First-principles data

B0.938Mo0.062P (F-43m), disordered solid solution by r2SCAN => mixing enthalpy 92.4 meV atom⁻¹, enthalpic interaction parameter 3.153 eV per shared site, total spin moment per atom 0.00 μB per atom, mass per unit volume 3.22 g/cm³, departure of the cell volume from Vegard's law (positive if larger) 0.3 %
HgP2 (R3m), hole-type charge carriers by r2SCAN+SOC (remark: The undoped crystal's own electrons and holes change the coefficient by 10 μV/K or more up to 10¹⁸ per cm³ at 600 K and up to 10¹⁹ at 900 K, and the second set's often at heavier doping and lower temperature too. Those values, of which some even have their sign reversed, hang on the gap, and on giving electrons and holes the same relaxation time. r2SCAN usually makes a gap too narrow. HSE06 gives these bands a gap of 0.66 eV) => Seebeck coefficient S at T = 900 K and doping concentration 1e+18 cm⁻³ -91 μV/K, Seebeck coefficient S at T = 900 K and doping concentration 1e+19 cm⁻³ 232 μV/K, Seebeck coefficient S at T = 900 K and doping concentration 1e+20 cm⁻³ 408 μV/K, Seebeck coefficient S at T = 900 K and doping concentration 1e+21 cm⁻³ 215 μV/K